Q: What does DFT (r2SCAN) give for Al2Cu3CoHf2 [No. 156]?
A: The mean atomic volume is 14.8 Å³/atom.